{"compound": "ScCu2Zn2", "space_group": "I4/mmm", "method": "r²SCAN", "real part of the dielectric function at 633 nm": -11, "Im(ε) at 633 nm": 8.3}
{"compound": "CoOSeSr", "space_group": "P63mc", "method": "HSE06", "ion-clamped dielectric constant": 4.82, "optical index n": 2.20, "birefringence magnitude": 0.187, "sub-bandgap reflectance": 0.140, "electronic polarizability volume [Å³ per formula unit]": 10.7}
{"compound": "As2O11Te3", "space_group": "P-1", "method": "r2SCAN+rVV10", "G-modulus [GPa]": 20.8, "modulus of elasticity [GPa]": 52.7, "Poisson's ratio σ": 0.27, "D_calc [g/cc]": 5.07, "incompressibility K [GPa]": 31.3, "universal elastic anisotropy (A_U)": 4.8}
{"compound": "Ba2Ga4PtZn3", "space_group": "P-4m2", "method": "r²SCAN", "calculated band gap [eV]": 0.0}
{"compound": "MgN2V", "space_group": "R-3m", "method": "GGA-PBEsol", "compression modulus [GPa]": 237}
{"compound": "BeCdGe2P4", "space_group": "I-4", "method": "HSE06", "BTE-calculated a-axis lattice thermal conductivity κ_L at T = 300 K at the HSE06 level [W m-1 K-1]": 22.88, "HSE06-BTE κ_l ∥ b at 300 K [W m-1 K-1]": 22.88, "phonon thermal conductivity along c at 300 K from Boltzmann transport calculations with the HSE06 hybrid functional [W m-1 K-1]": 19.49, "mean free path above which phonons carry half of the heat at 300 K (Boltzmann transport, HSE06) [nm]": 433.1, "κ_L,avg (300 K, isotopically pure, BTE, HSE06) [W m-1 K-1]": 23.68, "relative weight of the four-phonon channel in the scattering of phonons that carry heat, from HSE06-based Boltzmann transport at 300 K [%]": 6.5}
{"compound": "cadmium selenogallate", "space_group": "P-42m", "system": "on the lattice of ZnGa2Se4", "method": "HSE06", "wavenumber of the lowest-lying optical phonon at the Brillouin zone centre (negative if imaginary) [1/cm]": 59.38}
{"compound": "Cl4GdLi", "space_group": "I41/a", "method": "r2SCAN+rVV10", "D_calc [g/cc]": 3.75, "E_compound − E_competing phases [meV per atom]": 10, "cohesive energy per atom [eV per atom]": 4.35}
{"compound": "Sr4Rh", "space_group": "Fdd2", "method": "r²SCAN", "shortest Sr–Rh distance [Å]": 2.87}
{"compound": "B2Ba2CaO6", "space_group": "R-3m", "system": "at 300 K", "method": "r²SCAN", "median MFP of heat-carrying phonons [nm]": 1.3, "median phonon group velocity (heat-carrying modes) [km s⁻¹]": 2.1, "median lifetime of heat-carrying phonons [ps]": 0.56}
{"compound": "CuMg3O4", "space_group": "Pm-3m", "method": "HSE06", "calculated band gap [eV]": 0.6}
{"compound": "Cu2Se3Si", "space_group": "Imm2", "method": "PET-OMat-S (machine-learned potential)", "Voigt–Reuss–Hill shear modulus [GPa]": 27.26, "modulus of elasticity (Hill average) [GPa]": 71.65, "Poisson's ratio (Hill)": 0.314, "longitudinal sound velocity v_l (polycrystalline) [km s⁻¹]": 4.447, "isotropic aggregate V_S [km s⁻¹]": 2.316, "Debye characteristic temperature from elastic data [K]": 278.1}
{"compound": "Rb2BaNpTe4", "space_group": "P2/m", "method": "r2SCAN+rVV10", "ΔE to next VB (same spin) [eV]": 0.11}
{"compound": "P-3m1 CaMg2As2(0001) on Pnma MoO3(100)", "method": "r2SCAN+rVV10", "work of separation (WoS) [J/m^2]": 0.97, "shortest distance across the interface [Å]": 1.97, "interface dipole [eV]": -2.45}
{"compound": "In2K2O6Ru", "space_group": "C2/m", "method": "r²SCAN", "energy above the ground-state hull [meV per atom]": 32, "cohesive energy per atom [eV per atom]": 4.34, "D_calc [g/cc]": 5.07}
{"compound": "ordered BiSbTe1.5Se1.5", "space_group": "R3m", "method": "r2SCAN+rVV10", "Bi 6s orbital occupancy per atom": 2.0, "barycentre of the filled part of the Bi 6s band referenced to the valence band edge E_v [eV]": -10.76, "Bi 6p orbital occupancy per atom": 2.4, "Sb 5s orbital occupancy per atom": 1.9, "barycentre of the filled part of the Sb 5s band referenced to the valence band edge E_v [eV]": -8.78, "Sb 5p orbital occupancy per atom": 2.6}
{"compound": "BiMgO5V", "space_group": "P21/c", "system": "antisite magnesium on the bismuth sublattice (Mg_Bi)", "method": "r2SCAN with HSE06 band edges", "zero-phonon line for electron capture in charge state 0 [eV]": 3.26, "lattice reorganization energy λ (e⁻ capture, initial q = 0) [eV]": 1.32, "average phonon energy ⟨ħω⟩ for electron trapping at a defect of charge 0 [meV]": 52, "Huang–Rhys factor S (lower bound, electron capture, q = 0)": 25.5, "classical barrier for nonradiative electron capture in the 0 charge state [eV]": 0.72, "vertical emission energy for radiative electron capture by the 0 state [eV]": 1.95}
{"compound": "WS2 monolayer supported on Re(10-10)", "method": "r2SCAN+rVV10", "work of adhesion W_adh for rigid separation [J/m^2]": 1.490, "interfacial spacing [Å]": 2.313, "contact work function [eV]": 4.802, "vacuum level with the sheet relative to that without it [eV]": -0.269}
{"compound": "C26H20MnN10O4S2", "space_group": "P-1", "method": "r2SCAN+rVV10", "Curie–Weiss θ [K]": -0.21}
{"compound": "As2Cu5O12", "space_group": "P-1", "method": "r²SCAN", "energy above the ground-state hull [meV per atom]": 68, "cohesive energy per atom [eV per atom]": 3.96, "D_calc [g/cc]": 4.98}
{"compound": "MoNiP", "space_group": "P-62m", "system": "neutral molybdenum vacancy (V_Mo), Mo-rich", "method": "r²SCAN", "E_f (unrelaxed) [eV]": 0.48, "change in total magnetic moment [μ_B]": 0.0}
{"compound": "AgAu2In3SrY2", "space_group": "Amm2", "method": "r²SCAN", "G-modulus [GPa]": 33.7, "modulus of elasticity [GPa]": 87.6, "Poisson's ratio σ": 0.30, "D_calc [g/cc]": 8.60, "incompressibility K [GPa]": 72.2, "universal elastic anisotropy (A_U)": 1.3}
{"compound": "Cu2P7", "space_group": "C2/m", "method": "r2SCAN shifted to the HSE06 gap", "calculated absorption onset energy minus bandgap [eV]": 0.54, "direct optical absorption onset E_onset at 10 μm⁻¹ [eV]": 2.23, "α_dir(589 nm) [per μm]": 5.1, "theoretical maximum power conversion efficiency of a 0.5 μm thick solar cell from direct absorption [%]": 18.1}
{"compound": "AlBi2Ti4", "space_group": "I4/mcm", "method": "r²SCAN", "compression modulus [GPa]": 84}